Simulation summary

r²SCAN+rVV10 gives amorphous Si78N17O5 at 2.291 g/cm³ (remark: a learned potential made the glass; this method failed its lab check; its conductivities tend to be low) a kAF (T = 100 K) of 0.417 W/(m K), a kAF (T = 150 K) of 0.565 W/(m K), a kAF (T = 200 K) of 0.651 W/(m K), a kAF (T = 250 K) of 0.703 W/(m K), a kAF (T = 400 K) of 0.772 W/(m K) and a kAF (T = 500 K) of 0.791 W/(m K).
a dielectric-dependent hybrid + SOC gives the BaZr₀.₂₅Ge₀.₇₅O₃/PbHf₀.₂₅Ti₀.₇₅O₃ heterojunction, (001) orientation, at the in-plane lattice constant of BaZr₀.₂₅Ge₀.₇₅O₃ (remark: this method failed a lab check: barrier for electrons) a CBM of the second layer relative to the first layer of -0.180 eV.
r²SCAN+U gives Li2NiO2 (space group P-3m1) an elastic stiffness constant C11 of 255 GPa, an elastic stiffness constant C12 of 90.8 GPa, an elastic stiffness constant C13 of 75.0 GPa, an elastic stiffness constant C33 of 188 GPa, an elastic stiffness constant C44 of 95.8 GPa and an elastic stiffness constant C14 of -14.8 GPa.
r²SCAN gives LaMgPt₂P₂ (space group P-3m1) a CIELAB lightness of 68, a CIE a* of 2, a CIELAB yellow-blue coordinate b* of 2 and a chroma C* of 2.
r²SCAN + SOC predicts that Cr₂Pd₉Ag (space group P4/mmm) has a local orbital moment on Cr for spin quantisation along the c axis of 0.021 Bohr magnetons and an orbital moment μL of Cr for spins parallel to the a axis of 0.025 Bohr magnetons.
r²SCAN predicts that GdCoGa₂ (space group Cmmm) has a Drude plasma energy ħΩ_p of 1.74 eV, a root mean square (RMS) electron velocity on the Fermi surface of 1.92 ×10⁵ m/s, an interconnect figure of merit ρλ of 35.2 ×10⁻¹⁶ Ω m², a plasma frequency along the direction where it is lowest of 1.11 eV, a largest principal plasma frequency of 2.38 eV and a ρλ along the most favorable axis of 20.7 ×10⁻¹⁶ Ω m².
r²SCAN+rVV10 predicts that Ni2In-type Rb₂S has an energy above hull (E_hull) of 29 meV per atom, a cohesive energy of the solid of 2.78 eV per atom and a calculated density of 3.55 g/cm³. Experiment gives Rb2S (C1, Fm-3m) a density of 2.912 g/cm³. Experiment gives Rb2S (Fm-3m) a cohesive energy of 191.1 kcal/mol.
r²SCAN+rVV10 predicts that RbLuPo₂ (space group R-3m) has an electron DOS mass mde of 1.4 m₀, an electron effective density of states (Nc) at 300 K of 4e+19 cm^-3, an energy separation to the next conduction band of 1.31 eV, a hole effective mass of 0.43 m₀, a mdh* of 0.88 m₀ and an effective density of states for holes at T = 300 K of 2.1e+19 cm^-3.
HSE06 + SOC gives hole transport in Ag₂SiS₃ (space group P2₁/c) a largest ratio of power factor to scattering time at 300 K of 8.5 ×10¹⁰ W/(m K² s) and a largest ratio of power factor to scattering time at 600 K of 14 ×10¹⁰ W/(m K² s).
r²SCAN gives Cs₄YF₇ (space group C2/m) a calculated bandgap of 5.78 eV.
r²SCAN gives BaSrMgTeO₆ (space group F-43m) (remark: without LO-TO splitting) a maximum zone-center phonon frequency (no LO-TO splitting) of 753 1/cm.
r²SCAN predicts that Ba4P2O (space group I4/mmm) has a bulk modulus B0 of 45 GPa.